Calculated properties

compound & space group & method & result \\
\hline
MgNSc$_{3}$ & C2/m, no. 12 & r2SCAN meta-GGA & magnitude of C$_{Q}$(N) 0.396 MHz; N NQR frequency ν$_{NQR}$ (highest line) 0.320 MHz \\
CaNbSi2O7 & C2 & r2SCAN meta-GGA & magnitude of C$_{Q}$(Nb) 49.8 MHz; Nb NQR frequency ν$_{NQR}$ (highest line) 8.27 MHz; principal component of the electric field gradient at the silicon site -2.50 ×10²¹ V/m²; (V$_{xx}$ − V$_{yy}$)/V$_{zz}$ at the Si site 0.62 \\